DFT results

| Formula | Symmetry | Functional | Remark | Result |
|---|---|---|---|---|
| SnHgAg$_2$TeSe$_3$ | Cm | r2SCAN with spin–orbit coupling | The undoped crystal's own electrons and holes change the coefficient by 10 μV/K or more up to 10¹⁹ per cm³ at 300 K, up to 10²⁰ at 600 K and up to 10²⁰ at 900 K, and the second set's often at heavier doping and lower temperature too. Those values, of which some even have their sign reversed, hang on the gap, and on giving electrons and holes the same relaxation time. r2SCAN can close a real gap. HSE06 gives these bands a gap of 0.23 eV | undoped carriers of each sign (300 K) 2e+18 per cm³; undoped carriers of each sign (600 K) 7.9e+18 per cm³; undoped carriers of each sign (900 K) 2e+19 per cm³ |
| Ag$_2$S$_3$ | Fdd2 | r2SCAN with spin–orbit coupling | The undoped crystal's own electrons and holes change the coefficient by 10 μV/K or more up to 10¹⁸ per cm³ at 900 K, and the second set's often at heavier doping and lower temperature too. Those values hang on the gap, and on giving electrons and holes the same relaxation time. r2SCAN usually makes a gap too narrow. HSE06 gives these bands a gap of 1.71 eV | undoped carriers of each sign (600 K) 4.5e+15 per cm³; undoped carriers of each sign (900 K) 2.5e+17 per cm³ |
| GaPd$_5$P | P4/mmm | r2SCAN with spin–orbit coupling | The undoped crystal's own electrons and holes change the coefficient by 10 μV/K or more up to 10²⁰ per cm³ at 300 K, up to 10²¹ at 600 K and up to 10²¹ at 900 K, and the second set's often at heavier doping and lower temperature too. Those values, of which some even have their sign reversed, hang on the overlap, and on giving electrons and holes the same relaxation time. r2SCAN can close a real gap | undoped carriers of each sign (300 K) 1.7e+21 per cm³; undoped carriers of each sign (600 K) 1.7e+21 per cm³; undoped carriers of each sign (900 K) 1.8e+21 per cm³ |
| Hg4TeSeS2 | I-42m | r2SCAN with spin–orbit coupling | The undoped crystal's own electrons and holes change the coefficient by 10 μV/K or more up to 10¹⁹ per cm³ at 300 K, up to 10²⁰ at 600 K and up to 10²⁰ at 900 K, and the second set's often at heavier doping and lower temperature too. Those values, of which some even have their sign reversed, hang on the gap, and on giving electrons and holes the same relaxation time. r2SCAN usually makes a gap too narrow | undoped carriers of each sign (300 K) 2.8e+18 per cm³; undoped carriers of each sign (600 K) 9.4e+18 per cm³; undoped carriers of each sign (900 K) 2e+19 per cm³ |
| CdZnSe2 | P3m1 | HSE06 with spin–orbit coupling | - | undoped carriers of each sign (900 K) 7.6e+14 per cm³ |
| Ga7AlP8 | F-43m | r2SCAN with spin–orbit coupling | - | undoped carriers of each sign (900 K) 1.5e+15 per cm³ |
| HgCu$_2$SiTe$_3$S | Cm | HSE06 with spin–orbit coupling | - | undoped carriers of each sign (600 K) 1.5e+16 per cm³; undoped carriers of each sign (900 K) 3.2e+17 per cm³ |
| AgTeSe$_3$ | C2/m | HSE06 with spin–orbit coupling | - | undoped carriers of each sign (300 K) 4.3e+17 per cm³; undoped carriers of each sign (600 K) 7.3e+18 per cm³; undoped carriers of each sign (900 K) 2.7e+19 per cm³ |
| SnCdAsP | R3m | r2SCAN with spin–orbit coupling | The undoped crystal's own electrons and holes change the coefficient by 10 μV/K or more up to 10²⁰ per cm³ at 300 K, up to 10²⁰ at 600 K and up to 10²⁰ at 900 K, and the second set's often at heavier doping and lower temperature too. Those values, of which some even have their sign reversed, hang on the overlap, and on giving electrons and holes the same relaxation time. r2SCAN can close a real gap. HSE06 gives these bands a gap of 0.05 eV | undoped carriers of each sign (300 K) 2.4e+19 per cm³; undoped carriers of each sign (600 K) 5.3e+19 per cm³; undoped carriers of each sign (900 K) 9.2e+19 per cm³ |
| SnAu$_2$F$_8$ | P$\bar{1}$ | r2SCAN with spin–orbit coupling | The undoped crystal's own electrons and holes change the coefficient by 10 μV/K or more up to 10¹⁸ per cm³ at 900 K, and the second set's often at heavier doping and lower temperature too. Those values hang on the gap, and on giving electrons and holes the same relaxation time. r2SCAN usually makes a gap too narrow. HSE06 gives these bands a gap of 3.03 eV; The holes are so heavy that they may hop rather than move in bands, which the calculation assumes | undoped carriers of each sign (900 K) 4.8e+16 per cm³ |
| cubic antiperovskite Ca$_3$AsN | - | r2SCAN with spin–orbit coupling | The undoped crystal's own electrons and holes change the coefficient by 10 μV/K or more up to 10¹⁸ per cm³ at 900 K, and the second set's often at heavier doping and lower temperature too. Those values hang on the gap, and on giving electrons and holes the same relaxation time. r2SCAN usually makes a gap too narrow. HSE06 gives these bands a gap of 1.44 eV | undoped carriers of each sign (600 K) 1.6e+15 per cm³; undoped carriers of each sign (900 K) 9.3e+16 per cm³ |